Simulation summary

RuCuAg2 (space group P3m1) | PET-OMat-S (machine-learned potential) | lowest Γ-point phonon frequency excluding acoustic modes (imaginary reported as negative): 51.37 1/cm
NaCl, -1.5% (001) biaxial strain | SevenNet-0+D3(BJ) (machine-learned potential) | lowest Γ-point phonon frequency excluding acoustic modes (imaginary reported as negative): 156.9 1/cm
TaHfC2 (space group P4/nmm) | DFT (PBEsol) | lowest Γ-point phonon frequency excluding acoustic modes (imaginary reported as negative): 112.3 1/cm | ab-plane electron-phonon resistivity at 300 K: 21.89 uOhm cm | c-axis ρe-ph at 300 K: 23.49 uOhm cm | electron-phonon coupling strength λ: 0.557 | electronic mean free path at T = 300 K: 6.236 nm
CuCaN (space group P63/mmc) | DFT (PBEsol) | lowest Γ-point phonon frequency excluding acoustic modes (imaginary reported as negative): 108.8 1/cm